First-principles data

Within r²SCAN+rVV10, CsRbLi4As2 (space group Pmm2) is found to have an effective electron mass in the b direction of 0.23 mₑ, an electron effective mass along c of 0.25 mₑ and an electron m* (∥ a) of 0.39 mₑ.